compound & space group & theory & result \\
\hline
Nb2MoRu & Fm-3m & DFT (r2SCAN) & distance between the nearest niobium and molybdenum atoms 2.76 Å; distance between the nearest niobium and ruthenium atoms 2.76 Å \\
HfTi$_{3}$Al$_{3}$ & P6$_{3}$/m, No. 176 & DFT (r2SCAN) & distance between the nearest titanium and aluminum atoms 2.69 Å; distance between the nearest hafnium and aluminum atoms 2.84 Å \\
ScCoGa$_{3}$ & Pm$\bar{3}$m, No. 221 & DFT (r2SCAN) & distance between the nearest cobalt and gallium atoms 2.54 Å; shortest Ga–Ga distance 2.62 Å; distance between the nearest scandium and gallium atoms 2.78 Å \\
TlSnVF6 & P1 & r2SCAN+U & distance between the nearest vanadium and fluorine atoms 1.85 Å; distance between the nearest tin and fluorine atoms 2.19 Å; distance between the nearest thallium and fluorine atoms 2.68 Å \\
Tl$_{2}$GeI$_{2}$Cl$_{2}$ & I4/mmm, No. 139 & r2SCAN+rVV10 & distance between the nearest germanium and chlorine atoms 2.57 Å; distance between the nearest germanium and iodine atoms 2.99 Å; distance between the nearest thallium and iodine atoms 3.43 Å \\
Sc$_{2}$W$_{4}$Ga$_{3}$C$_{3}$ & C2/c, No. 15 & DFT (r2SCAN) & distance between the nearest tungsten and carbon atoms 2.07 Å; distance between the nearest scandium and carbon atoms 2.31 Å; shortest Ga–Ga distance 2.73 Å \\
Zn$_{2}$(TeO$_{3}$)Cl$_{2}$ & Pccn, No. 56 & r2SCAN+rVV10 & distance between the nearest tellurium and oxygen atoms 1.88 Å; distance between the nearest zinc and oxygen atoms 1.93 Å; distance between the nearest zinc and chlorine atoms 2.22 Å \\
Mg6CuZn & I4/mmm & DFT (r2SCAN) & distance between the nearest magnesium and copper atoms 2.76 Å; distance between the nearest magnesium and zinc atoms 2.76 Å; shortest Mg–Mg distance 3.15 Å \\
Rb$_{3}$ScO$_{3}$ & C2/m, No. 12 & DFT (r2SCAN) & distance between the nearest scandium and oxygen atoms 1.95 Å; distance between the nearest rubidium and oxygen atoms 2.68 Å \\
Nb$_{3}$W$_{2}$Mo & Imma, No. 74 & DFT (r2SCAN) & distance between the nearest niobium and molybdenum atoms 2.78 Å; distance between the nearest niobium and tungsten atoms 2.79 Å \\
InSe2 & Cmcm & DFT (r2SCAN) & shortest Se–Se distance 2.72 Å; distance between the nearest indium and selenium atoms 2.73 Å \\
half-Heusler YPdSb & F-43m & DFT (r2SCAN) & distance between the nearest palladium and antimony atoms 2.85 Å; distance between the nearest yttrium and palladium atoms 2.85 Å \\
MgV$_{4}$Ir$_{5}$ & P4/mmm, No. 123 & DFT (r2SCAN) & distance between the nearest vanadium and iridium atoms 2.56 Å; distance between the nearest magnesium and iridium atoms 2.78 Å \\
Zr$_{5}$RuSb$_{3}$ & P6$_{3}$/mcm, No. 193 & DFT (r2SCAN) & distance between the nearest zirconium and ruthenium atoms 2.65 Å; shortest Zr–Zr distance 2.94 Å; distance between the nearest zirconium and antimony atoms 3.01 Å \\
AlSiP & P3m1 & DFT (r2SCAN) & distance between the nearest silicon and phosphorus atoms 2.29 Å; distance between the nearest aluminum and phosphorus atoms 2.35 Å; shortest Si–Si distance 2.36 Å \\
Ca$_{3}$ScRh$_{8}$ & R3m, No. 160 & DFT (r2SCAN) & shortest Rh–Rh distance 2.59 Å; distance between the nearest scandium and rhodium atoms 3.02 Å; distance between the nearest calcium and rhodium atoms 3.05 Å \\
Mg$_{2}$Pd$_{4}$Al$_{3}$ & C2/m, No. 12 & DFT (r2SCAN) & distance between the nearest palladium and aluminum atoms 2.51 Å; distance between the nearest magnesium and palladium atoms 2.68 Å \\
LiAg$_{2}$CuCl$_{6}$ & P1, No. 1 & DFT (r2SCAN) & distance between the nearest copper and chlorine atoms 2.26 Å; distance between the nearest lithium and chlorine atoms 2.43 Å; distance between the nearest silver and chlorine atoms 2.46 Å \\
SrLa$_{3}$V$_{4}$O$_{16}$ & P$\bar{4}$m2, No. 115 & DFT (r2SCAN) & distance between the nearest vanadium and oxygen atoms 1.70 Å; distance between the nearest lanthanum and oxygen atoms 2.47 Å; distance between the nearest strontium and oxygen atoms 2.51 Å \\
Na$_{4}$Ce$_{3}$NpS$_{8}$ & R$\bar{3}$m, No. 166 & DFT (r2SCAN) & distance between the nearest neptunium and sulfur atoms 2.83 Å; distance between the nearest cerium and sulfur atoms 2.86 Å; distance between the nearest sodium and sulfur atoms 2.97 Å \\
Ag$_{2}$BiInS$_{4}$ & Pmn2$_{1}$, No. 31 & r2SCAN+rVV10 & distance between the nearest indium and sulfur atoms 2.43 Å; distance between the nearest silver and sulfur atoms 2.54 Å; distance between the nearest bismuth and sulfur atoms 2.61 Å \\
La$_{2}$RhZn$_{7}$ & P$\bar{4}$m2, No. 115 & DFT (r2SCAN) & shortest Zn–Zn distance 2.49 Å; distance between the nearest rhodium and zinc atoms 2.52 Å; distance between the nearest lanthanum and rhodium atoms 3.26 Å \\
PdCrO$_{4}$ & C2/c, No. 15 & DFT (r2SCAN) & distance between the nearest chromium and oxygen atoms 1.65 Å; distance between the nearest palladium and oxygen atoms 1.96 Å \\
Y$_{5}$ZrIn$_{6}$ & C2/m, No. 12 & DFT (r2SCAN) & distance between the nearest zirconium and indium atoms 3.20 Å; distance between the nearest yttrium and indium atoms 3.24 Å \\
Co2P-type MnFeP & - & DFT (r2SCAN) & distance between the nearest iron and phosphorus atoms 2.20 Å; distance between the nearest manganese and phosphorus atoms 2.51 Å \\
La$_{5}$Ni$_{2}$Au$_{5}$ & C2/m, No. 12 & DFT (r2SCAN) & distance between the nearest nickel and gold atoms 2.60 Å; distance between the nearest lanthanum and nickel atoms 2.92 Å; distance between the nearest lanthanum and gold atoms 3.07 Å; shortest Au–Au distance 3.13 Å \\
SrZn$_{3}$Sn$_{3}$ & R$\bar{3}$m, No. 166 & DFT (r2SCAN) & shortest Zn–Zn distance 2.59 Å; distance between the nearest zinc and tin atoms 2.83 Å; distance between the nearest strontium and zinc atoms 3.35 Å \\
TlLa2AgS4 & Cmcm & r2SCAN+rVV10 & distance between the nearest silver and sulfur atoms 2.52 Å; distance between the nearest lanthanum and sulfur atoms 2.87 Å; distance between the nearest thallium and sulfur atoms 3.16 Å \\
NbNiCuIn & F-43m & DFT (r2SCAN) & distance between the nearest niobium and copper atoms 2.68 Å; distance between the nearest niobium and nickel atoms 2.68 Å; distance between the nearest nickel and indium atoms 2.68 Å \\
Au$_{4}$Ge & Cmmm, No. 65 & DFT (r2SCAN) & distance between the nearest gold and germanium atoms 2.63 Å \\
Y$_{6}$SnP$_{2}$Te$_{3}$ & C2/m, No. 12 & r2SCAN+rVV10 & distance between the nearest yttrium and phosphorus atoms 2.79 Å; distance between the nearest yttrium and tin atoms 2.97 Å; distance between the nearest yttrium and tellurium atoms 3.05 Å \\
CrO$_{2}$Cl$_{2}$ & P2$_{1}$, No. 4 & r2SCAN+rVV10 & distance between the nearest chromium and oxygen atoms 1.56 Å; distance between the nearest chromium and chlorine atoms 2.10 Å \\